When orthorhombic SrV2O6 (001) covered by hexagonal WN (0001) is calculated with r2SCAN+rVV10 (remark: this method failed a lab check: work of separation), the ideal work of separation is 2.36 J/m2. We ran r2SCAN+rVV10 on orthorhombic Ca2SnO4 (111) covered by monoclinic Ba2ZnO3 (001) and found that its ideal work of separation is 1.67 J/m2, its minimum interfacial distance is 2.10 Å and its interface dipole potential step ΔV is -0.73 eV. When Bi (0001) on a rhombohedral MoB2-type MoB2 (10−14) substrate is calculated with r2SCAN+rVV10, the ideal work of separation is 1.13 J/m2, the W_adh (upper limit 2 × metal surface energy) is 0.62 J/m2, the θ_c is 0 ° and the metal–substrate distance is 2.31 Å. When tetragonal AgAlSe2 (101) covered by hexagonal CdS (10-10) is calculated with r2SCAN+rVV10, the ideal work of separation is 0.47 J/m2, the minimum interfacial distance is 2.44 Å and the interface dipole potential step ΔV is 0.28 eV. We ran r2SCAN+rVV10 on B1 MgO (100) covered by face-centered cubic Pd (100) (remark: this method failed a lab check: work of separation) and found that its ideal work of separation is 1.09 J/m2. We ran r2SCAN+rVV10 on tetragonal CuInS2 (101) covered by γ-KNO3 (11-20) and found that its ideal work of separation is 0.370 J/m2, its minimum interfacial distance is 2.28 Å and its interface dipole potential step ΔV is -1.66 eV. We ran r2SCAN+rVV10 on cubic CoSi (111) covered by β-MoTe2 (001) and found that its ideal work of separation is 1.80 J/m2, its minimum interfacial distance is 2.35 Å and its junction contact potential is -0.07 eV. We ran r2SCAN+rVV10 on Fm-3m Au(110) on I4122 CdAs2(110) (remark: this method failed a lab check: work of separation) and found that its ideal work of separation is 1.54 J/m2.